Simulation summary

Au₂Pd₆Si (Amm2) was studied in r²SCAN, where its real part of the relative permittivity at 633 nm equals -7.7 and its absorptive part ε2 of the complex permittivity for 633 nm light equals 19. The point defect Al_Mg in Mg₂SSe₂Zn (Cmc2₁) was studied in r²SCAN with HSE06 band edges, where its no. of unpaired electrons for defect charge +1 equals 0.00, its no. of unpaired electrons for defect charge 0 equals 1 and its no. of unpaired electrons for defect charge -1 equals 0.00. Mg8Rh2Cu (C2/m) was studied in r²SCAN, where its optical reflectivity R at 450 nm equals 62 %, its optical reflectivity R at 550 nm equals 63 %, its optical reflectivity R at 633 nm equals 60 % and its optical reflectivity R at 650 nm equals 60 %. O₂₄P₆Sb₃W (R3) was studied in r²SCAN+U, where its E_above_hull equals 45 meV atom⁻¹ and its calculated density equals 3.86 g/cc. Within r²SCAN+rVV10, the Sn₅Te₆ (011̄2) surface (R3̄m) (top layer Sn, then Te, Te, Te, Sn, Sn and Sn) is found to have an isotropic surface stress f (tensile positive) of 0.4 N/m. B2 CaPd was studied in r²SCAN (remark: without LO-TO splitting), where its top zone-centre optical mode equals 156 cm^-1. Within r²SCAN+rVV10, CeNiSb₂ (P4/nmm) is found to have a calculated density of 7.91 g/cc, a decomposition energy (negative if stable) of 21 meV atom⁻¹, a cohesion energy of 4.52 eV/atom and a DOS(EF) of 0.85 per eV per atom. CrCsSe₃ (P1̄) was studied in r²SCAN+rVV10, where its electric field gradient (EFG) Vzz at cesium nuclei equals 5.67 ×10²¹ V/m², its ηQ(Cs) equals 0.21, its abs(CQ) for Cs equals 0.471 MHz, its Cs NQR frequency ν_NQR (highest line) equals 0.100 MHz, its electric field gradient (EFG) Vzz at chromium nuclei equals -6.94 ×10²¹ V/m² and its ηQ(Cr) equals 0.42. Within r²SCAN+rVV10, glassy Al₀.₆₁Li₀.₂Sr₀.₁₉O₁.₂₀₅ (remark: a learned potential made the glass) is found to have a ⟨Z*⟩ of Al of 2.54 e, a ⟨Z*⟩ of Li of 1.02 e, a ⟨Z*⟩ of O of -1.83 e and a ⟨Z*⟩ of Sr of 2.41 e. Within LDA, ClHIK (Pm) is found to have a frequency of the lowest Γ-point optical mode (negative values denote imaginary frequencies) of 60.23 cm^-1. SeTe₂ (P2₁2₁2) was studied in r²SCAN, where its rigidity modulus equals 6 GPa and its tensile modulus equals 15 GPa. Br₅InSnTl₂ (Cmc2₁) was studied in r²SCAN+rVV10, where its number of electrons in occupied 5s states per Sn atom equals 2.0, its mean energy of the filled tin 5s states measured from the valence band edge equals -5.32 eV, its number of electrons in occupied 5p states per Sn atom equals 1.4, its number of electrons in occupied 4p states per Br atom equals 5.3 and its mean energy of the filled bromine 4p states measured from the valence band edge equals -2.50 eV. B₄Mn (Pnnm) was studied in r²SCAN, where its electronic DOS in a window of about ±0.4 eV centered on the Fermi energy equals 0.132 states/eV per atom, its degree of spin polarisation around EF equals -11.28 %, its Hill-averaged shear modulus GH equals 262.9 GPa, its Young's modulus (Voigt–Reuss–Hill average) equals 601.8 GPa, its largest atomic spin magnetic moment equals 0.698 Bohr magnetons and its Poisson's ratio from the Hill-averaged bulk and shear moduli equals 0.144. the zinc monoantimonide (100)/silicon(110) interface was studied in r²SCAN+rVV10, where its interface separation energy equals 1.56 J/m^2, its closest atomic contact across the interface equals 2.34 Å and its interfacial dipole shift equals -0.532 eV. Within r²SCAN, Co₂PdY₅ (I4/mcm) is found to have a smallest cobalt–cobalt separation d_min of 2.20 Å, a minimum Y–Co interatomic distance of 2.93 Å and a minimum Y–Pd interatomic distance of 3.09 Å. Within r²SCAN+rVV10, Ba₂I₃N₃Sr₄ (P3̄m1) is found to have a formation energy per atom of -1.33 eV/atom.